Simulation summary

DFT-HSE06 predicts that a complex of an Y-for-Ti substitution and a N-for-O substitution in anatase titanium dioxide (space group I4$_1$/amd) has a metastable (0/-) level relative to the valence band maximum of 2.42 eV, a metastable (0/-) level's depth below the conduction band minimum of 1.23 eV, a metastable (-/2-) level relative to the valence band maximum of 2.13 eV and a metastable (-/2-) level's depth below the conduction band minimum of 1.51 eV.
DFT-HSE06 gives Be on Ga's site next to Ga on Sb's site in zinc-blende GaSb (space group F-43m) a metastable (-/2-) level relative to the valence band maximum of 0.68 eV, a metastable (-/2-) level's depth below the conduction band minimum of 0.08 eV, a metastable (2-/3-) level relative to the valence band maximum of 0.67 eV and a metastable (2-/3-) level's depth below the conduction band minimum of 0.08 eV.